DFT results

Formula, Space group, Case, Functional, Relaxation energy (hole capture at charge -1) [eV], Emission width at 300 K (hole capture at charge -1) [eV]
AlAgO2, Pna2_1, native oxygen interstitial, r2SCAN with HSE06 band edges, 0.54, 0.41